Computed values

Crystal, Space group, Functional, Result, experiment
CsYCoO4, R-3, r2SCAN+U, calculated density 4.14 g/cc, -
Na2ZnSiS4, C2, r2SCAN meta-GGA, calculated density 2.57 g/cc; energy relative to competing phases 50 meV atom⁻¹; cohesive energy E_c 3.60 eV atom⁻¹, -
NbTlO4, #13, r2SCAN meta-GGA, calculated density 7.79 g/cc; energy relative to competing phases -28 meV atom⁻¹; cohesive energy E_c 5.35 eV atom⁻¹, -
rubidium hexafluorobismuthate, #148, r2SCAN meta-GGA, calculated density 5.07 g/cc; energy relative to competing phases -88 meV atom⁻¹; cohesive energy E_c 3.44 eV atom⁻¹, -
PdMgTe, #216, r2SCAN+rVV10, calculated density 6.75 g/cc; energy relative to competing phases 30 meV atom⁻¹; cohesive energy E_c 3.64 eV atom⁻¹; D(E_F) 0.03 per eV per atom, -
lithium chromium oxide, #141, r2SCAN meta-GGA, calculated density 4.47 g/cc; energy relative to competing phases 36 meV atom⁻¹; cohesive energy E_c 5.08 eV atom⁻¹, -
Ba2DyBiO6, Fm-3m, r2SCAN meta-GGA, calculated density 7.73 g/cc; energy relative to competing phases 7 meV atom⁻¹, -
Sn4PdLi, #140, r2SCAN meta-GGA, calculated density 7.40 g/cc; cohesive energy E_c 3.36 eV atom⁻¹; D(E_F) 0.35 per eV per atom, -
Al2NiY6, #8, r2SCAN meta-GGA, calculated density 4.48 g/cc; energy relative to competing phases 39 meV atom⁻¹; cohesive energy E_c 4.35 eV atom⁻¹; D(E_F) 0.92 per eV per atom, -
Pb2Cd2Ba, #139, r2SCAN meta-GGA, calculated density 8.14 g/cc; energy relative to competing phases 31 meV atom⁻¹; cohesive energy E_c 2.35 eV atom⁻¹; D(E_F) 0.52 per eV per atom, -
CuAu-type copper gallium diselenide, -, r2SCAN meta-GGA, calculated density 5.55 g/cc; energy relative to competing phases 11 meV atom⁻¹; cohesive energy E_c 3.51 eV atom⁻¹, "CuGaSe2 (I-42d): cohesive energy 3.456 eV per atom (mass spectrometry); CuGaSe2 (chalcopyrite, I-42d): density 5.56 g/cm³"
MoZnCl4, #8, r2SCAN+U+rVV10, calculated density 3.31 g/cc; energy relative to competing phases 94 meV atom⁻¹, -
lithium hexachloroniobate, #146, r2SCAN+rVV10, calculated density 2.73 g/cc; energy relative to competing phases 2 meV atom⁻¹; cohesive energy E_c 3.75 eV atom⁻¹, -
Hg2O, P-1, r2SCAN+rVV10, calculated density 12.17 g/cc; cohesive energy E_c 1.73 eV atom⁻¹, -
SnHgCs2, #63, r2SCAN meta-GGA, calculated density 5.20 g/cc; energy relative to competing phases -16 meV atom⁻¹; cohesive energy E_c 1.62 eV atom⁻¹, -
GaZn2Se3Br, #1, r2SCAN+rVV10, calculated density 5.03 g/cc; cohesive energy E_c 3.10 eV atom⁻¹, -
Cr2CsF6, #2, r2SCAN+U, calculated density 4.04 g/cc; energy relative to competing phases -2 meV atom⁻¹, -
ScCa2AsO6, #14, r2SCAN meta-GGA, calculated density 4.39 g/cc; cohesive energy E_c 5.69 eV atom⁻¹, -
CrRb2F4, #139, r2SCAN+U, calculated density 4.13 g/cc; energy relative to competing phases 95 meV atom⁻¹, -
full-Heusler GaRu2Ta, -, DFT (PBEsol), calculated density 13.07 g/cc; mean distance to the closest neighbouring atom 2.654 Å; a-axis length 6.128 Å; average of the 8 shortest interatomic distances from the Ru site 2.654 Å, -
strontium zinc oxysulfide, #186, r2SCAN meta-GGA, calculated density 4.35 g/cc; energy relative to competing phases -3 meV atom⁻¹; cohesive energy E_c 4.32 eV atom⁻¹, -
HfMgS2, #194, r2SCAN meta-GGA, calculated density 6.46 g/cc; energy relative to competing phases 150 meV atom⁻¹, -
cubic AlLiK2F6, -, r2SCAN meta-GGA, calculated density 3.15 g/cc; energy relative to competing phases -42 meV atom⁻¹; cohesive energy E_c 4.71 eV atom⁻¹, "AlLiK2F6 (high-temperature form, P3m1): density 2.998 g/cm³ (single crystal, X-ray density, X-ray diffraction)"
TlHgPt2Rb, #47, r2SCAN meta-GGA, calculated density 11.43 g/cc; cohesive energy E_c 3.06 eV atom⁻¹; D(E_F) 0.36 per eV per atom, -